Computed values

SevenNet-0 (machine-learned potential) gives Cd3In2GeO8 (Cm) a unit cell volume (Z = 2) of 397.2 Å³ and a volume per atom of 14.19 Å³. r2SCAN+U gives KNa2CoO4 (I-42m) a unit cell volume (Z = 2) of 232.6 Å³. HSE06 gives lead (I4/mmm, tetragonal) a unit cell volume of 61.87 Å³ and a number of atoms in the cell of 2. r²SCAN predicts that Ca<sub>3</sub>In<sub>3</sub>Sn<sub>2</sub> (Cmcm, orthorhombic) has a unit cell volume (32 atoms) of 914.0 Å³.